Computed values

GaMg$_2$N$_4$Sb (Pmn2$_1$, no. 31) was studied in HSE06 with spin-orbit coupling, on the junction's k-mesh, where its calculated bandgap of the junction crystal including SOC equals 2.64 eV.